Calculated properties

compound; space group; method; result
Y2(CO3)2(C2O4)·2H2O; Cmcm; r2SCAN+rVV10; "density of states effective mass for electrons 8.9 m0; CB effective density of states at room temperature 6.6e+20 cm^-3; CB1–CB2 separation 0.00 eV; hole mass 5.0 m0; density-of-states mass m_d* for holes 6.1 m0; N_v at room temperature 3.7e+20 cm^-3"
BaSr3Pt; I4mm; r2SCAN+rVV10; "5p orbital population per Ba atom (occupied states) 6.0; DOS-weighted average of E − E_F over occupied Ba 5p states -14.41 eV; 5d orbital population per Pt atom (occupied states) 9.6; DOS-weighted average of E − E_F over occupied Pt 5d states -3.07 eV"